DFT results

gallium phosphate in No. 9 by r2SCAN -> electron mass (at 16° from [101]) 0.48 m_e, electron mass (at 12° from [10−1]) 0.52 m_e, electron mass (along b) 0.54 m_e
Br₆CeNaRb in No. 163 by r²SCAN+rVV10 -> energy above hull 30 meV/atom, cohesive energy 3.51 eV/atom, density 3.58 g/cm³
Cs₃DyS₆Tb₂ in No. 12, Mg at the Dy position by HSE06 (remark: further charges may be stable; 4f levels left out) -> transition level above valence band (+1/-1) 0.73 eV, transition level below conduction band (+1/-1) 2.26 eV
CuLuMgP₂ in No. 156 by PET-MAD-S 1.6 (machine-learned potential) -> lowest optical phonon at the zone centre (negative if imaginary) 79.87 cm⁻¹, mean lattice thermal conductivity at 300 K 1.936 W/(m K), lattice thermal conductivity across the c axis at 300 K 2.328 W/(m K), lattice thermal conductivity along the c axis at 300 K 1.152 W/(m K), mean lattice thermal conductivity at 300 K with a single isotope of each element 1.950 W/(m K)
SnSi in Amm2 by PET-MAD-S 1.6 (machine-learned potential) -> volume 27 Å³ per atom
ordered Ba₂ZnAs₀.₅P₁.₅ in No. 8 by HSE06 -> density 4.829 g/cm³, mean distance to the nearest neighbour 2.802 Å, lattice constant a 14.83 Å, lattice constant b 6.448 Å, lattice constant c 6.828 Å, β of the conventional cell 116.7 °
As₂In₄NP in No. 8, +2% uniaxial strain along [001] by r2SCAN -> lowest optical phonon at the zone centre (negative if imaginary) 37.45 cm⁻¹
ordered Sr₂.₅Ca₀.₅AlO₄F in No. 42, Mg at the Al position, in the growth that favours it most by r²SCAN with HSE06 band edges (remark: further charges may be stable) -> formation energy with Fermi level at valence band top (charge 0) 1.77 eV, formation energy with Fermi level at valence band top (charge -1) 3.19 eV
MnO₁₁Rb₂U₃ in No. 167 by r²SCAN+U -> quadrupole coupling size (Mn) 2.34 MHz, highest NQR line (Mn) 0.702 MHz
BaF₆Sn₂ in No. 71 by optB88-vdW -> computed smallest direct gap 4.018 eV
TiRuPtAl in F-43m by PBEsol -> volume 14 Å³ per atom
AuCu2VSe4 in P-42m by PBEsol (remark: doubtful) -> mean electronic relative permittivity 9.313, mean lattice thermal conductivity at 300 K 3.597 W/(m K), lattice thermal conductivity across the c axis at 300 K 3.677 W/(m K), lattice thermal conductivity along the c axis at 300 K 3.438 W/(m K), mean lattice thermal conductivity at 300 K with a single isotope of each element 3.623 W/(m K), long-wavelength refractive index (mean over directions) 3.052
L12 Pd₃V by r2SCAN -> vibrational free energy (50 K) 27 meV/atom, vibrational free energy (100 K) 24 meV/atom, vibrational free energy (200 K) 4 meV/atom, vibrational free energy (298 K) -27 meV/atom, vibrational free energy (600 K) -166 meV/atom, vibrational free energy (1000 K) -410 meV/atom
AcS₄U in No. 15 by r²SCAN+rVV10 shifted to the HSE06 gap -> computed onset above band gap 0.12 eV, onset of direct absorption at 10 per μm 3.10 eV, direct absorption at 589 nm 0.00 per μm, efficiency of an ideal solar cell 0.5 μm thick by direct absorption 10.4 %
C8H16HgMnN12S8 in I-4 by r²SCAN+rVV10 -> site moments (Mn) 3.92 μB
CeNa₃Np₂Te₆ in No. 12 by r²SCAN+rVV10 -> cohesive energy 4.13 eV/atom, density 6.08 g/cm³
RuSSe in No. 31 by r2SCAN -> highest polar longitudinal frequency 398 cm-1
Nb2V3Si4 in P21/c by r2SCAN (remark: the magnetic order is undecided) -> magnetic moment 0.0 μB per atom
Fe₄MnTi in No. 216, neutral vacant Mn site, 24-atom cell by PBEsol (remark: doubtful) -> density of states within about 0.4 eV of the Fermi level 1.021 states/eV per atom, spin polarisation near the Fermi level 14.63 %, net spin moment of the cell 33.4 μB, largest spin moment on one atom 3.256 μB
Na₈O₁₈Si₆Sn in No. 166, holes in the valence band by HSE06 with spin–orbit coupling (remark: The holes are so heavy that they may hop rather than move in bands, which the calculation assumes) -> Seebeck coefficient at 300 K (doping 1e+18 per cm³) 795 μV/K, Seebeck coefficient at 300 K (doping 1e+19 per cm³) 596 μV/K, Seebeck coefficient at 300 K (doping 1e+20 per cm³) 399 μV/K, Seebeck coefficient at 300 K (doping 1e+21 per cm³) 204 μV/K
BeCl₃Cs in No. 12 by r²SCAN+rVV10 -> electron effective mass 0.46 electron masses
Al₂Cu₃Sc in No. 194 by r2SCAN -> volume 14 Å³ per atom
BiO₇OsW in No. 4 by HSE06 -> computed band gap 1.7 eV
CuIrLa₂O₆ in No. 12 by r²SCAN+U -> electrons per atom (filled shells, Ir 5d) 6.6, band centre from the valence band top (filled shells, Ir 5d) -3.44 eV, electrons per atom (filled shells, O 2p) 4.9, band centre from the valence band top (filled shells, O 2p) -3.71 eV